Computed values

In$_{5}$LaRh [P4/mmm] / DFT-r2SCAN / unit cell volume (Z = 1) 169.1 Å³
HfS$_{6}$VZr [P312] / vdW-DF-C09 / unit cell volume (Z = 1) 178.2 Å³
B$_{4}$HfNb [P6/mmm] / DFT-PBEsol / unit cell volume 56.38 Å³ / number of atoms in the cell 6 / volume per atom 9.396 Å³
Al$_{5}$Ba$_{2}$GaMg$_{2}$ [C222] / MACE-MPA-0 (machine-learned potential) / unit cell volume (20 atoms) 503.1 Å³